DFT results

Formula  Space group  Theory  Result
InCo2Zr2  #127  PBEsol  volume of the unit cell (Z = 2) 164.1 Å³; volume per atom 16.41 Å³
YAgTeSe  Cmm2  PET-MAD-S 1.6 (machine-learned potential)  cell volume V 432.3 Å³; number of atoms in the cell 16; volume per atom 27.02 Å³
Ge7Se6Te  #12  LDA  unit-cell volume (Z = 2) 606.0 Å³
MgCdHg2Te4  P4mm  PBEsol  unit-cell volume 217.2 Å³; number of formula units Z 1
ScBN2  R3m  r2SCAN+rVV10  conventional cell volume (hexagonal axes, Z = 3) 119.9 Å³
1T-TaTe2  #164  r2SCAN+rVV10  unit cell volume (3 atoms) 82.17 Å³
Li2GeO3  Cmc21  rev-vdW-DF2  conventional cell volume (24 atoms) 258.2 Å³
C2H7NaO4S2  #33  r2SCAN+rVV10  conventional cell volume (64 atoms) 690.6 Å³